RbZn2AsTe (space group Pnma) by hybrid DFT (HSE06) => total spin moment per formula unit 0.00 μB